crystal & symmetry & case & theory & remark & result \\
\hline
monoclinic AgHg₃As₂Cl₃ & C2/c & - & r2SCAN+rVV10 & - & electrons per atom (filled shells, Ag 4d) 9.9; band centre from the valence band top (filled shells, Ag 4d) -1.84 eV; electrons per atom (filled shells, Hg 5d) 9.9; band centre from the valence band top (filled shells, Hg 5d) -6.13 eV; electrons per atom (filled shells, As 4s) 1.7; band centre from the valence band top (filled shells, As 4s) -10.87 eV \\
triclinic C₃H₄N₃ORbS₃ & P1̄ & - & r2SCAN+rVV10 shifted to the HSE06 gap & - & onset of direct absorption at 1 per μm 3.38 eV; calculated onset above band gap 0.27 eV; onset of direct absorption at 10 per μm 3.50 eV; direct absorption at 589 nm 0.00 per μm; efficiency of an ideal solar cell 0.5 μm thick by direct absorption 2.0 % \\
Ni5Te & P-62m & - & r²SCAN & metallic, and in good metals electrons carry most of the heat & bulk over shear modulus 2.95; longitudinal sound speed 5.19 km/s; transverse sound speed 2.51 km/s; mean sound speed 2.82 km/s; Debye temperature 367 K; minimum lattice thermal conductivity 1.1 W/(m K) \\
trigonal Zn₂SSe & P3m1 & +1.5% uniaxial strain parallel to [0001] & HSE06 & - & calculated smallest direct gap 2.580 eV \\
orthorhombic ZrTiNi₂Pd₂ & Cmm2 & 2/2 superlattice & vdW-DF-cx & - & density of states within about 0.4 eV of the Fermi level 0.753 states/eV per atom \\
monoclinic Be₂PH & P2₁/c & - & r2SCAN+rVV10 & - & density 1.97 g/cm³; energy above competing phases 2 meV/atom; cohesive energy 3.65 eV/atom \\
tetragonal BaAg₂Hg₂O₄ & P4/nbm & - & r2SCAN + spin-orbit coupling & - & undoped Seebeck coefficient (a, 900 K) -603 μV/K; undoped Seebeck coefficient (c, 900 K) -494 μV/K \\
SrLaO2I & Cmcm & - & r²SCAN & - & r2SCAN gap without the coupling 3.85 eV \\
rhombohedral Rb₃LaCl₆ & R3̄ & - & PBEsol & - & shear modulus (Hill average) 4.96 GPa; Young's modulus (Hill average) 13.28 GPa; elastic constant C11 23.64 GPa; elastic constant C12 13.63 GPa; elastic constant C13 9.65 GPa \\
zircon-type USiO₄ & - & - & r2SCAN+U & - & hole mass (in the ab plane) 9.9 m_e \\
tetragonal MoNb₆Pd & I4/mmm & - & PET-MAD-S 1.6 (machine-learned potential) & - & shear modulus (Hill average) 52.61 GPa; Young's modulus (Hill average) 141.1 GPa; elastic constant C11 235.1 GPa; elastic constant C12 130.1 GPa; elastic constant C13 95.97 GPa; elastic constant C33 220.1 GPa \\
orthorhombic KLuZnS₃ & Cmcm & - & r²SCAN & - & electrons per atom (filled shells, K 3p) 6.0; band centre from the valence band top (filled shells, K 3p) -13.07 eV; electrons per atom (filled shells, Lu 5d) 1.9; electrons per atom (filled shells, Lu 4f) 14; band centre from the valence band top (filled shells, Lu 4f) -3.75 eV; electrons per atom (filled shells, Zn 3d) 10 \\
cubic Cs₂PtF₆ & Fm3̄m & - & r²SCAN & - & electrons per atom (filled shells, Cs 5p) 6.0; band centre from the valence band top (filled shells, Cs 5p) -5.61 eV; electrons per atom (filled shells, Pt 5d) 7.4; band centre from the valence band top (filled shells, Pt 5d) -3.04 eV; electrons per atom (filled shells, F 2p) 5.6; band centre from the valence band top (filled shells, F 2p) -3.14 eV \\
monoclinic Cu₂MgSiTeSe₃ & Cm & - & r2SCAN + spin-orbit coupling & The undoped crystal's own electrons and holes change the coefficient by 10 μV/K or more up to 10¹⁸ per cm³ at 900 K, and the second set's often at heavier doping and lower temperature too. Those values hang on the gap, and on giving electrons and holes the same relaxation time. r2SCAN usually makes a gap too narrow. HSE06 gives these bands a gap of 1.70 eV & undoped carriers of each sign (600 K) 6.8e+14 per cm³; undoped carriers of each sign (900 K) 5.8e+16 per cm³ \\
orthorhombic Cd₃BeS₄ & Pmn2₁ & carriers: holes & HSE06 with spin-orbit coupling where it matters, at 300 K & - & density-of-states mass of the holes in HSE06 0.95 mₑ \\
triclinic CsRbSb₂O₅ & P1 & - & r²SCAN & doubtful & mean electron effective mass 1.86 m_e \\
Te-Ge glass (33 at.% Ge, balance Te) & - & - & r2SCAN+rVV10 & a learned potential made the glass; its conductivities tend to be high & Cahill-Pohl minimum thermal conductivity at 300 K 0.26 W/(m K); Cahill-Pohl minimum thermal conductivity at high temperature 0.26 W/(m K); longitudinal speed of sound 2.33 km/s; transverse speed of sound 1.28 km/s \\
tetragonal CdSiAs₂(110) on a tetragonal AgAlS₂(110) substrate & - & - & r2SCAN+rVV10 with dielectric-dependent hybrid r2SCAN band edges & this method missed its lab check & valence offset (film less substrate) 1.36 eV; conduction offset (film less substrate) -0.90 eV \\
HfScON glass (20.5 at.% Hf, 16.1 at.% Sc, 59.5 at.% O and 3.8 at.% N) & - & - & r2SCAN with HSE06's shift & a learned potential made the glass & calculated Tauc gap 4.526 eV; refractive index at 633 nm 2.135 \\
monoclinic C₁₀H₁₄O₃S₂ & P2₁ & - & r2SCAN+rVV10 & - & nearest neighbours (H–O) 0.98 Å; nearest neighbours (C–H) 1.08 Å; nearest neighbours (C–C) 1.34 Å; nearest neighbours (O–S) 1.52 Å; nearest neighbours (C–S) 1.80 Å \\
tetragonal Ta₂Au₃ & I4/mmm & +2% uniaxial deformation along [100], cell otherwise fixed & AM05 & - & density of states within about 0.2 eV of the Fermi level 0.621 states/eV per atom \\
hexagonal Ti₄InC₃ & P6₃/mmc & - & r²SCAN & - & mean Bader basin volume (Ti) 9.0 Å³; mean Bader basin volume (In) 25.6 Å³; mean Bader basin volume (C) 13.1 Å³ \\
monoclinic CsV₂O₅ & P2₁/c & - & HSE06 & - & sizes of the largest moments within atomic spheres (V) 0.68 μB \\
trigonal HfZr₃C₂Te₂ & P3m1 & - & r²SCAN & - & states at the Fermi level per eV per atom of its element (Hf 5d) 0.29; states at the Fermi level per eV per atom of its element (Zr 4d) 0.36; states at the Fermi level per eV per atom of its element (C 2p) 0.039; states at the Fermi level per eV per atom of its element (Te 5s) 0.006; states at the Fermi level per eV per atom of its element (Te 5p) 0.045 \\
orthorhombic K₂NaAlBi₂ & Ibam & - & HSE06 & - & calculated band gap 1.10 eV \\
orthorhombic SrYGa₃ & Cmcm & - & r²SCAN & - & volume 24.7 Å³/atom \\
orthorhombic GeP₃ & Pmm2 & - & r²SCAN & - & colour CIELAB (L*) 82; colour CIELAB (a*) -1; colour CIELAB (b*) 0.00; colour CIELAB (C*) 1 \\
GaBr2 & Pnna & (101) surface, ending in Ga over Br, from the bulk band edges & r2SCAN+rVV10 & - & surface ionization energy 6.46 eV \\
Ba2InRhO6 & Fm-3m & - & r²SCAN & - & highest NQR line (O) 2.11 MHz \\
monoclinic WRh₂Pt₄ & C2/m & - & r²SCAN & - & bulk modulus 287 GPa \\
trigonal Fr₃Bi₂Cl₉ & P3̄m1 & - & r2SCAN + spin-orbit coupling & - & valence spin splitting 0.00 meV; valence spin splitting coefficient α 0.00 eV Å; conduction spin splitting 0.00 meV; conduction spin splitting coefficient α 0.00 eV Å \\
orthorhombic Pt₅AgZn₆ & Cmmm & - & r²SCAN & - & elastic constant (C44) 77.3 GPa; elastic constant (C55) 76.0 GPa; elastic constant (C66) 97.9 GPa \\